Compound, Symmetry, Case, Functional, Remark, Result
Fe7Si, I4/mmm, -, PBEsol, -, local orbital moment on the most magnetic species 0.041 μB; Poisson's ratio (Hill) 0.286; v_L (polycrystal) 6.579 km s⁻¹; aggregate shear-wave velocity V_S 3.601 km s⁻¹; Debye temperature derived from elastic moduli 541.9 K
LiZr₃N₄ (lithium zirconium nitride), I4/mmm, -, r2SCAN, -, resistivity ρ at 300 K 23.1 micro-ohm cm
Zr₂AsSe₂, R3̄m, -, r2SCAN+rVV10, -, V/N 23.3 Å3/atom
Mg6CdZnO8, P4/mmm, at 600 K, r2SCAN, -, "κ_L 4.8 W/mK; lattice contribution to thermal conductivity in the isotopically pure limit 4.8 W/mK; lattice thermal conductivity κ_L for 100 nm grains 3.5 W/mK; lattice thermal diffusivity α_L 1.2 mm²/s; volumetric specific heat at constant volume 3.89 MJ/(m³ K); anharmonic linewidth/frequency (heat-capacity-weighted, %) 6.9"
In-Ga-Sn compound InGa₃Sn, P1̄, -, r2SCAN, -, formation enthalpy 0.10 eV per atom
PaZrBr5, P21/m, -, r2SCAN+rVV10, -, D(E_F) 0.084 per eV per atom
Ni₃PtTe₈ (nickel platinum telluride), C2/m, -, r2SCAN+rVV10, "metallic, and in good metals electrons carry most of the heat", B/G 1.87; compressional wave velocity 3.38 km s⁻¹; transverse sound velocity 1.89 km s⁻¹; average elastic wave velocity v_m 2.10 km s⁻¹; Debye temperature 219 K; κ_min 0.49 W/mK
barium sulfhydrate, Pnma, -, r2SCAN shifted to the HSE06 gap, -, refractive index extrapolated to infinite wavelength 1.83; high-frequency dielectric constant ε_∞ 3.36; n(589 nm) 1.88; birefringence Δn at long wavelengths 0.049; birefringence at a wavelength of 589 nm 0.052; constringence 26
RhPt8, I4/mmm, -, HSEsol, -, DOS near E_F (about ±0.2 eV) 1.457 states/eV per atom
LiTlHPO₃, C2, -, r2SCAN+rVV10 shifted to the HSE06 gap, -, direct absorption onset at α = 1 μm⁻¹ 5.28 eV; calculated absorption edge offset above E_g 0.14 eV; direct absorption onset at α = 10 μm⁻¹ 5.30 eV; direct-transition absorption coefficient α(589 nm) 0.00 per μm; ideal solar cell efficiency for a 0.5 μm thick absorber with direct absorption only 0.0 %
Cu2Sb-type manganese aluminum germanide, -, -1% isotropic strain within the (110) plane, MACE-MPA-0 (machine-learned potential), -, wavenumber of the lowest-lying optical phonon at the Brillouin zone centre (negative if imaginary) 124.6 cm^-1
Zr₄AlC₃ (zirconium aluminum carbide), P6₃/mmc, "neutral point defect V_C (site 2 of 2), 48-site supercell", HSE06, -, DOS near E_F (about ±0.4 eV) 0.239 states/eV per atom
bismuth oxyselenide, I4/mmm, -, HSE06, -, "calculated direct gap E_g,dir 2.180 eV"
Ti₄SnC₃ (titanium tin carbide), P6₃/mmc, -, r2SCAN, -, G 137 GPa; elastic modulus 331 GPa; transverse contraction ratio 0.20; mass density 5.76 g/cm3; bulk modulus (K) 185 GPa; universal anisotropy index (5G_V/G_R + K_V/K_R − 6) 0.04
CsRbAuAs (cesium rubidium gold arsenide), Ama2, -, HSE06, -, calculated band gap E_g 1.60 eV
Rh₂SeSBr₂, Cm, -, r2SCAN+rVV10, -, hull distance 18 meV/atom; cohesive energy E_c 3.97 eV per atom; mass density 6.02 g/cm3
Mg₂HgZn₂Te₅ (magnesium mercury zinc telluride), Imm2, "(100) surface plane, d_slab = 6.7 Å", PET-MAD-S 1.6 (machine-learned potential), -, surface energy σ 0.35 J m⁻²
Ba-Mg-Pd-Bi compound Ba₂MgPd₄Bi₃, P4̄m2, -, r2SCAN+rVV10, -, ρλ along the worst axis 47.8 ×10⁻¹⁶ Ω m²
Mg3Ni3MnO8, R-3m, -, r2SCAN+U, -, mass density 4.92 g/cm3; E_compound − E_competing phases 7 meV/atom
YSbS₃, P2₁/m, -, r2SCAN+rVV10, -, single-crystal elastic constant C46 2.2 GPa
SrCa₂BiP (strontium calcium bismuth phosphide), P4/mmm, -, r2SCAN+rVV10, -, V/N 33.4 Å3/atom
Zr₂Ti₄Zn₃N₃ (zirconium titanium zinc nitride), C2/c, -, r2SCAN, -, avg. Bader vol. (Zr) 15.3 Å3; avg. Bader vol. (Ti) 9.8 Å3; avg. Bader vol. (Zn) 19.3 Å3; avg. Bader vol. (N) 11.5 Å3
CaMn2O5, Pmmn, +1% uniaxial strain along [001], r2SCAN, doubtful, "calculated direct gap E_g,dir 0.941 eV"
Ca3Mg3Zn2, P-62m, -, r2SCAN, -, "unscreened free-carrier plasma energy ħω_p 4.75 eV; minimum principal-axis bare plasma energy ħω_p,min 4.53 eV; ħω of the lowest plasmon 10.65 eV; −ε′/ε″ (633 nm) 1.9; absorptance averaged over the solar spectrum in the opaque limit 22 %; luminous transmittance T_lum for a 10 nm thin film 45 %"